r²SCAN predicts that Nd3Cu4Sn4 intermetallic (Immm) has a N(EF) with SOC of 0.21 per eV per atom.
r²SCAN predicts that Hf4GaGeC2 (P-6m2) has a N(EF) with SOC of 0.31 per eV per atom.
r²SCAN gives barium gold aluminum silicide (Ba2Au4AlSi3) (P-4m2) a N(EF) with SOC of 0.38 per eV per atom.
r²SCAN gives palladium bismuth arsenide (Pd8BiAs2) (P-1) a N(EF) with SOC of 0.32 per eV per atom.